First-principles data

crystal	space group	theory	remark	result
CaI2	Pbcn, no. 60	r2SCAN+rVV10	-	unit cell volume 485.0 Å³; number of formula units Z 4
TiWPtAl3	Amm2, no. 38	hybrid DFT (HSE06)	-	unit cell volume 179.9 Å³; number of formula units Z 2; volume per atom 14.99 Å³
PtTe2	P-3m1, no. 164	r2SCAN+rVV10	-	unit cell volume (3 atoms) 75.21 Å³; volume per atom 25.07 Å³
AgCrF5	P-1	r2SCAN+U	-	unit cell volume 92.26 Å³; number of formula units Z 1
Li7Cu	C2/m, no. 12	DFT (PBEsol)	-	unit cell volume 281.3 Å³; number of formula units Z 2
Mn2FeGa	P4/mmm, no. 123	MS-B86bl	-	unit cell volume (4 atoms) 49.08 Å³
Mn2Cu3Ge	P63/mmc, no. 194	SevenNet-0 (machine-learned potential)	not the ground state	unit cell volume (Z = 2) 161.8 Å³
Ca3Y3MnSe8	R-3m	r2SCAN+rVV10	-	unit cell volume (hexagonal axes) 1154 Å³; number of atoms in the cell 45; volume per atom 25.64 Å³
BiCu3S3	P212121	RPBE	-	unit cell volume 600.6 Å³; number of atoms in the cell 28; volume per atom 21.45 Å³
CeCuBi	F-43m, no. 216	MACE-MPA-0 (machine-learned potential)	-	unit cell volume (Z = 4) 305.8 Å³
Na3AlSiO4(CO3)	P21/m, no. 11	hybrid DFT (HSE06)	-	unit cell volume (26 atoms) 288.9 Å³
BaSrBiSbO6	Cm, no. 8	DFT (PBEsol)	-	unit cell volume 302.5 Å³; number of atoms in the cell 20; volume per atom 15.12 Å³